Calculated properties

We ran DFT (r2SCAN) on the Ac-Ag-Au compound Ac<sub>2</sub>AgAu<sub>3</sub> (Pmm2) and found that its E<sub>hull</sub> is 0.0 meV per atom, its cohesive energy (E<sub>coh</sub>) is 4.15 eV atom⁻¹, its D(E<sub>F</sub>) is 0.55 per eV per atom, its γ<sub>band</sub> is 7.86 mJ/(mol K²), its density is 12.03 g/cc and its ΔE<sub>f</sub> with SOC is -0.795 eV atom⁻¹.